Simulation summary

Q: What does HSE06+D3(BJ) give for C8H8O2Te2 (#2)?
A: The volume of the unit cell is 233.9 Å³ and the number of atoms in the cell is 20.

Q: What does GGA-PBE give for Mg3Se2S (#44)?
A: The unit cell volume (12 atoms) is 306.5 Å³.

Task: estimate the r2SCAN meta-GGA result for rhombohedral potassium niobium oxide.
Answer: unit cell volume (hexagonal axes, Z = 3) 195.1 Å³

Task: estimate the r2SCAN meta-GGA result for MnNiAl2 (#123).
Answer: unit-cell volume 50.76 Å³, number of atoms in the cell 4 and volume per atom 12.69 Å³

Task: estimate the r²SCAN+rVV10 result for K6Tl3Hg10VS20 (#5).
Answer: cell volume (Z = 2) 2142 Å³ and volume per atom 26.77 Å³

Q: What does PET-OMat-S (machine-learned potential) give for Ru3Pt2NiAl2 (#123)?
A: The unit cell volume is 110.1 Å³ and the number of atoms in the cell is 8.

Task: estimate the DFT-LDA result for ordered Rb0.5Cs0.5ScS2 (#187).
Answer: cell volume V 186.7 Å³ and number of atoms in the cell 8

Q: What does EAM (force field) give for CoNi4Cu5 (#187)?
A: The conventional cell volume (10 atoms) is 115.2 Å³.

Q: What does r2SCAN meta-GGA give for Ca2AgAl3 (#166)?
A: The cell volume (hexagonal axes, Z = 3) is 379.4 Å³.

Task: estimate the r2SCAN meta-GGA result for TaVC (P3m1).
Answer: conventional cell volume 37.08 Å³ and number of formula units Z 1

Task: estimate the DFT-LDA result for BaRu2Sb2 (#139).
Answer: unit cell volume 231.0 Å³ and number of atoms in the cell 10

Q: What does r2SCAN meta-GGA give for Na2PuAlH8 (#10)?
A: The unit cell volume is 121.6 Å³ and the number of atoms in the cell is 12.

Q: What does GGA-PBEsol give for Co3NiCu10 (C2)?
A: The cell volume is 309.3 Å³ and the number of atoms in the cell is 28.

Task: estimate the r2SCAN meta-GGA result for LaY4Al5 (#123).
Answer: cell volume 242.3 Å³ and number of formula units Z 1

Q: What does r²SCAN+rVV10 give for Cs2Tl2NiSn2Te9 (#69)?
A: The volume of the unit cell is 2254 Å³ and the number of atoms in the cell is 64.

Task: estimate the r2SCAN meta-GGA result for SrBiSbO6 (#149).
Answer: cell volume (9 atoms) 137.5 Å³

Task: estimate the MACE-MPA-0+D3(BJ) (machine-learned potential) result for MgHg3Zn2S6 (#156).
Answer: unit cell volume 277.8 Å³, number of atoms in the cell 12 and volume per atom 23.15 Å³

Task: estimate the r2SCAN meta-GGA result for demicheleite-(I) (BiSI) (Pnma).
Answer: volume of the conventional unit cell (Z = 4) 393.8 Å³

Task: estimate the r²SCAN0 result for Ti2GaN MAX phase.
Answer: volume of the conventional unit cell 101.2 Å³, number of formula units Z 2 and volume per atom 12.65 Å³

Task: estimate the MACE-MPA-0 (machine-learned potential) result for In2B3NSb4 (#160).
Answer: volume of the conventional unit cell (hexagonal axes) 606.2 Å³, number of atoms in the cell 30 and volume per atom 20.21 Å³

Task: estimate the GGA-PBEsol result for Ta2NbC3 (#12).
Answer: volume of the conventional unit cell 263.2 Å³ and number of formula units Z 4

Task: estimate the HSE06 hybrid DFT result for PbZn2O3 (#71).
Answer: unit-cell volume 151.6 Å³ and number of formula units Z 2

Q: What does r²SCAN+D3(BJ) give for CB4Cl6O (R3m)?
A: The conventional cell volume (hexagonal axes, 36 atoms) is 767.3 Å³.

Task: estimate the r2SCAN meta-GGA result for Sc6Ni2Si (Immm).
Answer: cell volume 695.5 Å³, number of formula units Z 4 and volume per atom 19.32 Å³

Task: estimate the r2SCAN meta-GGA result for defect chalcopyrite zinc gallium telluride.
Answer: conventional cell volume 431.1 Å³, number of formula units Z 2 and volume per atom 30.79 Å³

Task: estimate the HSE06 hybrid DFT result for chalcopyrite CdSnP2 (I-42d).
Answer: conventional cell volume (16 atoms) 407.2 Å³

Task: estimate the r2SCAN meta-GGA result for bismuth oxytelluride (Bi2O2Te) (#139).
Answer: unit cell volume 203.9 Å³ and number of atoms in the cell 10

Task: estimate the GGA-PBEsol result for Ti5S4 (I4/m).
Answer: volume of the conventional unit cell 286.0 Å³, number of atoms in the cell 18 and volume per atom 15.89 Å³

Task: estimate the r2SCAN meta-GGA result for MnCrSe2 (#12).
Answer: volume of the conventional unit cell (8 atoms) 158.3 Å³

Task: estimate the r²SCAN+rVV10 result for Al3SbAs2 (#44).
Answer: unit cell volume 296.8 Å³ and number of formula units Z 2

Q: What does AM05 give for cubic BaCl2 (Fm-3m)?
A: The unit-cell volume (Z = 4) is 390.8 Å³ and the volume per atom is 32.56 Å³.

Task: estimate the r²SCAN+rVV10 result for CsCuO2F4 (#12).
Answer: conventional cell volume (Z = 2) 280.6 Å³